First-principles data

Crystal	Symmetry	Method	Result
Nb3Bi intermetallic	Pm-3n	DFT-PBE	volume of the conventional unit cell (8 atoms) 155.1 Å³; volume per atom 19.39 Å³
NbSi2 (niobium silicide)	Cmcm	MS0	volume of the conventional unit cell 179.0 Å³; number of formula units Z 4
W2VCo2Si4	P3m1	DFT-HSE06	volume of the conventional unit cell (Z = 1) 128.4 Å³; volume per atom 14.27 Å³
MnWCoNi intermetallic	Fmmm	PET-OMAD-S (machine-learned potential)	volume of the conventional unit cell 367.6 Å³; number of atoms in the cell 32